Compound; Symmetry; System; Functional; Result
Ba8PN3Br4; R-3m; -; r²SCAN+rVV10; "E_hull 44 meV per atom; cohesive energy of the solid 4.14 eV/atom; ρ 5.01 g cm⁻³"
CHKN4O; P2_1/c; -; r²SCAN+rVV10; "number of electrons in occupied 2p states per N atom 3.4; mean energy of the filled nitrogen 2p states measured from the valence band edge -4.78 eV; number of electrons in occupied 1s states per H atom 0.5; mean energy of the filled hydrogen 1s states measured from the valence band edge -8.93 eV"
BiSc2La2Sb; I4mm; -; r²SCAN+rVV10; "elastic constant C11 95.5 GPa; elastic constant C12 47.7 GPa; elastic constant C13 42.0 GPa; elastic constant C33 105 GPa; elastic constant C44 29.5 GPa; elastic constant C66 58.4 GPa"
FeHf3; P4/mmm; -; MACE-MPA-0 (machine-learned potential); "Hill shear modulus 41.01 GPa; E_Hill 109.2 GPa; structural energy difference relative to the Cmcm form 45.46 meV per atom; Poisson's ratio νH in the Hill approximation 0.331; longitudinal sound speed in the polycrystalline material 3.516 km s⁻¹; polycrystalline transverse sound velocity 1.767 km s⁻¹"
Np2H2IBr3; P3m1; -; r²SCAN+rVV10; "E_hull 0.0 meV per atom; cohesive energy of the solid 4.02 eV/atom; ρ 7.04 g cm⁻³; heat of formation with spin-orbit effects included -1.411 eV/atom"
Hf4GaSb; P4/mcc; -; r²SCAN; formation energy -0.5 eV/atom
Cs3(NH3)4F3; I-43d; -; HSE; "calculated Eg^dir 6.68 eV; calculated E_gap with SO coupling 6.67 eV"
W2Na2O7; Cmc2_1; -; r²SCAN; "Ps 23.3 μC/cm²; upper limit of the energy barrier to polarisation reversal 5.9 meV per atom; polar well depth ΔE per atom (upper bound) 5.9 meV per atom; upper bound on the ideal switching field 5.0 MV/cm; energy of the nonpolar reference structure relative to the polar phase 5.9 meV per atom"
KH3As4O12; P1; -; r²SCAN; "E_hull 0.0 meV per atom; cohesive energy of the solid 3.99 eV/atom; ρ 3.67 g cm⁻³"
Au3Ca3Ge; C2/m; -; r²SCAN; bulk resistivity times mean free path along the axis where the product is largest 69.1 ×10⁻¹⁶ Ω m²
ordered Ba0.5Sr0.5F; R-3m; +3% (0001) biaxial strain, out-of-plane dimension fixed; r²SCAN; "electronic density of states near the Fermi level (within about 0.2 eV) 0.234 states/eV per atom; mean Fermi speed 2.782 10⁵ m/s; E_strained − E_unstrained 12.82 meV per atom; mean biaxial stress (tension positive) 2.241 GPa"
ZrSrSi3O9; P-6c2; T/K = 600; r²SCAN; "frequency at which the normalised accumulated lattice thermal conductivity for 100 nm crystallites reaches 50% 74 cm⁻¹; frequency at which the normalised accumulated lattice thermal conductivity for 100 nm crystallites reaches 90% 429 cm⁻¹"
Tc2NaBr8; P-1; -; r²SCAN+rVV10; net spin moment 0.0 Bohr magnetons per atom
InCuGd; P-62m; -; r²SCAN; "elastic constant C11 135 GPa; elastic constant C12 42.5 GPa; elastic constant C13 65.1 GPa; elastic constant C33 107 GPa; elastic constant C44 59.9 GPa"
Hf2Sc3MgN6; C2/m; -; r²SCAN; "number of electrons in occupied 3d states per Sc atom 1.5; scandium 3d band centre (filled states only, Fermi level at zero) -4.11 eV; number of electrons in occupied 5d states per Hf atom 2.1; hafnium 5d band centre (filled states only, Fermi level at zero) -4.82 eV; number of electrons in occupied 2p states per N atom 4.3; nitrogen 2p band centre (filled states only, Fermi level at zero) -4.30 eV"
Ba3SrCa2Te6; C2/m; at 300 K; r²SCAN+rVV10; "median phonon MFP for thermal transport 31 nm; thermal-conductivity-weighted median phonon group velocity 1.6 km s⁻¹; median τ of heat-carrying phonons 17 ps"
RhSrO6I; P312; -; mTASK; calculated bandgap energy 2.6 eV
AuRh2Ba8; C2/m; -; r²SCAN+rVV10; formation energy -0.3 eV/atom
C6H16N6NiS2; P-1; -; r²SCAN+rVV10; E(VB) − E(VB−1) 0.19 eV
Sc2O3; R-3c; -; a fit to the RPA's screening (on r²SCAN's bands); range-separation parameter 1.46 Å⁻¹
1T-MoS2; -; -; r²SCAN+rVV10; "interband ε2 at 0.5 eV 28; interband ε2 at 0.75 eV 39; interband ε2 at 1 eV 36; interband ε2 at 1.25 eV 19; interband ε2 at 1.5 eV 12; interband ε2 at 2 eV 6.8"
film of BaF2 (110) (Fm-3m) on K2S (110) (Fm-3m), lattice match 2; -; -; r²SCAN+rVV10; "work of separation W_sep 0.414 J/m2; minimum distance across the interface d_min 2.58 angstrom; interface dipole potential -0.961 eV"
Sn7Ti10; P-31m; -; r²SCAN; "elastic constant C11 199 GPa; elastic constant C12 76.4 GPa; elastic constant C13 51.9 GPa; elastic constant C33 218 GPa; elastic constant C44 53.3 GPa; elastic constant C15 18.9 GPa"
Ta2Ac2O7Cl2; C2/m; -; r²SCAN; "number of electrons in occupied 2p states per O atom 4.8; mean energy of the filled oxygen 2p states measured from the valence band edge -2.11 eV; number of electrons in occupied 3p states per Cl atom 5.3; mean energy of the filled chlorine 3p states measured from the valence band edge -1.51 eV"